| formula | symmetry | method | occupied Br 4p band center relative to the valence band maximum [eV] |
|---|---|---|---|
| RbSb₂Br₇ | P1̄, triclinic | r2SCAN+rVV10 | -1.82 |